{"formula": "BiFe2SbO6", "sg": "R3", "xc": "HSE06, on the structure from r²SCAN+U", "ε_∞": 5.77}
{"formula": "tetragonal Fe2SrBa2O6", "sg": "I4/mmm, No. 139", "xc": "r²SCAN+U and HSE06", "ε_∞": 4.38, "ionic contribution to the dielectric constant": 13.1, "index of refraction (n)": 2.09, "birefringence δ": 0.174, "sub-gap reflectivity R": 0.125, "electronic dipole polarizability [Å³ per formula unit]": 20.7}